Formula  Symmetry  Method  Result
CaAl2Se4  Cccm  r2SCAN+rVV10  nearest neighbours (Al–Se) 2.38 Å; nearest neighbours (Ca–Se) 3.13 Å
ScTiAl6  P-6m2  DFT (r2SCAN)  nearest neighbours (Al–Al) 2.71 Å; nearest neighbours (Sc–Al) 2.84 Å; nearest neighbours (Ti–Al) 2.84 Å
O9 Sr3 V2 Zr1  C2  r2SCAN+U  nearest neighbours (V–O) 1.82 Å; nearest neighbours (Zr–O) 2.05 Å; nearest neighbours (Sr–O) 2.66 Å
Ni2 Ti2 Zr1  P4/mbm  DFT (r2SCAN)  nearest neighbours (Ni–Ni) 2.54 Å; nearest neighbours (Ti–Ni) 2.56 Å; nearest neighbours (Zr–Ni) 2.82 Å
Bi1 Pd2 Zr2  P4/mbm  DFT (r2SCAN)  nearest neighbours (Pd–Pd) 2.67 Å; nearest neighbours (Zr–Pd) 2.84 Å; nearest neighbours (Pd–Bi) 2.91 Å
Au1 Cu6 In1  P-6m2  DFT (r2SCAN)  nearest neighbours (Cu–Cu) 2.54 Å; nearest neighbours (Cu–Au) 2.68 Å; nearest neighbours (Cu–In) 2.68 Å
Ir1 Te12 V5  Cm  r2SCAN+rVV10  nearest neighbours (V–Te) 2.60 Å; nearest neighbours (Ir–Te) 2.61 Å
Ba1 Pd3 Zn2  P6/mmm  DFT (r2SCAN)  nearest neighbours (Pd–Zn) 2.59 Å; nearest neighbours (Ba–Zn) 3.32 Å
Sr2Co2Ge2N  C2/m  DFT (r2SCAN)  nearest neighbours (Co–N) 1.77 Å; nearest neighbours (Co–Ge) 2.36 Å; nearest neighbours (Sr–N) 2.73 Å
Al2 Fe3 Mn1  Cmmm  DFT (r2SCAN)  nearest neighbours (Mn–Al) 2.55 Å; nearest neighbours (Fe–Al) 2.57 Å; nearest neighbours (Mn–Fe) 2.57 Å
Ba2 N2 O11 Ti6  Cm  DFT (r2SCAN)  nearest neighbours (Ti–O) 1.81 Å; nearest neighbours (Ti–N) 1.93 Å; nearest neighbours (Ba–O) 2.67 Å
Cu1 F6 Ti1  C2/c  DFT (r2SCAN)  nearest neighbours (Ti–F) 1.83 Å; nearest neighbours (Cu–F) 1.92 Å
Au2 F12 Mg1  C2/c  DFT (r2SCAN)  nearest neighbours (Au–F) 1.88 Å; nearest neighbours (Mg–F) 2.01 Å
F5 Fr1 Tl4  C2/m  DFT (r2SCAN)  nearest neighbours (Tl–F) 2.53 Å; nearest neighbours (Fr–F) 3.04 Å
Mo3 S4 Te2  P3m1  r2SCAN+rVV10  nearest neighbours (Mo–S) 2.43 Å; nearest neighbours (Mo–Te) 2.68 Å
F6 Fe1 K1 Pd1  P312  r2SCAN+U  nearest neighbours (Fe–F) 1.95 Å; nearest neighbours (Pd–F) 2.18 Å; nearest neighbours (K–F) 2.66 Å
Ag1 Pd5 Sb1  P4/mmm  DFT (r2SCAN)  nearest neighbours (Pd–Sb) 2.63 Å; nearest neighbours (Pd–Ag) 2.82 Å; nearest neighbours (Pd–Pd) 2.82 Å
Ce3 La1 N6 Sm2  C2/m  DFT (r2SCAN)  nearest neighbours (Ce–N) 2.47 Å; nearest neighbours (Sm–N) 2.55 Å; nearest neighbours (La–N) 2.62 Å
Al3 Ni2 Pd1  P4/mmm  DFT (r2SCAN)  nearest neighbours (Ni–Al) 2.49 Å; nearest neighbours (Pd–Al) 2.63 Å
Cr6C2N  P-31m  DFT (r2SCAN)  nearest neighbours (Cr–N) 1.97 Å; nearest neighbours (Cr–C) 1.98 Å
Hf4RhAg  P4/mmm  DFT (r2SCAN)  nearest neighbours (Hf–Rh) 2.82 Å; nearest neighbours (Hf–Ag) 3.00 Å
Nb1 Pt4 Zn3  P4/mmm  DFT (r2SCAN)  nearest neighbours (Pt–Zn) 2.65 Å; nearest neighbours (Nb–Pt) 2.81 Å
Br6 Cs1 Rb2 U1  P21/c  r2SCAN+U  nearest neighbours (U–Br) 2.92 Å; nearest neighbours (Rb–Br) 3.44 Å; nearest neighbours (Cs–Br) 3.49 Å
Rb4H4Te2O10·10H2O  P-1  DFT (r2SCAN)  nearest neighbours (H–O) 0.97 Å; nearest neighbours (Te–O) 1.85 Å; nearest neighbours (Rb–O) 2.83 Å
Li3Ti3VO8  C2/m  r2SCAN+U  nearest neighbours (Ti–O) 1.96 Å; nearest neighbours (Li–O) 2.10 Å; nearest neighbours (V–O) 2.10 Å
Nb1 O5 Ta1  Cc  DFT (r2SCAN)  nearest neighbours (Nb–O) 1.85 Å; nearest neighbours (Ta–O) 1.89 Å
Bi1 Br6 Li1 Tl2  P21/c  r2SCAN+rVV10  nearest neighbours (Li–Br) 2.71 Å; nearest neighbours (Bi–Br) 2.86 Å; nearest neighbours (Tl–Br) 3.29 Å
Cr1 O8 W2 Y1  P2/c  r2SCAN+U  nearest neighbours (W–O) 1.86 Å; nearest neighbours (Cr–O) 1.97 Å; nearest neighbours (Y–O) 2.15 Å
Hf2CoGe  Amm2  DFT (r2SCAN)  nearest neighbours (Co–Ge) 2.51 Å; nearest neighbours (Hf–Co) 2.64 Å
Bi1 Eu1 O6 Sr2  R-3  DFT (r2SCAN)  nearest neighbours (Bi–O) 2.10 Å; nearest neighbours (Eu–O) 2.28 Å; nearest neighbours (Sr–O) 2.50 Å
Ba2 Nb1 S4  I4/mmm  r2SCAN+rVV10  nearest neighbours (Nb–S) 2.40 Å; nearest neighbours (Ba–S) 3.08 Å
Cu1 S7 Si1 Y3  P63  DFT (r2SCAN)  nearest neighbours (Si–S) 2.10 Å; nearest neighbours (Cu–S) 2.22 Å; nearest neighbours (Y–S) 2.76 Å